Simulation summary

We ran r²SCAN on a randomly substituted solid solution of Sc$_{0.875}$Y$_{0.125}$AlO$_{3}$ (space group Pnma, No. 62) and found that its mixing energy is 8.1 meV/atom, its interaction parameter is 0.370 eV per shared site, its density is 4.43 g/cm³ and its volume above Vegard's law is 0.2 %.
We ran r2SCAN+rVV10 on a randomly substituted solid solution of Cu$_{0.65}$Ag$_{0.35}$GaTe$_{2}$ (space group I$\bar{4}$2d, No. 122) and found that its mixing energy is 6.0 meV/atom, its interaction parameter is 0.106 eV per shared site, its density is 5.99 g/cm³ and its volume above Vegard's law is 0.0 %.
We ran r²SCAN on a randomly substituted solid solution of Hf$_{0.25}$V$_{0.75}$N (space group Fm$\bar{3}$m, No. 225) and found that its mixing energy is -15.2 meV/atom, its interaction parameter is -0.163 eV per shared site, its density is 8.17 g/cm³ and its volume above Vegard's law is 3.2 %.